Simulation summary

Pb<sub>6</sub>Bi<sub>4</sub>SnTe<sub>11</sub>Se<sub>2</sub> [P-1, no. 2], temperature: 600, bands: hse06, doping: 19
functional: Boltzmann transport at a constant relaxation time (r2SCAN's bands fitted to HSE06's, with spin-orbit coupling)
n-type Seebeck coefficient S (10¹⁹ cm⁻³, 600 K, CRTA): -336 μV/K
conductivity mass of electrons (n = 10¹⁹ cm⁻³, T = 600 K): 0.26 mₑ
complexity factor at 600 K under 10¹⁹ cm⁻³ electron doping: 4.5
maximum n-type power factor at 600 K (τ = 10 fs): 26.5 μW/(cm K²)
(S²σ)_max for electron doping along the highest-PF axis (CRTA, τ = 10 fs, T = 600 K): 30.8 μW/(cm K²)
best-to-worst-axis S²σ ratio at 600 K, at the electron concentration that maximises the best-axis S²σ: 1.3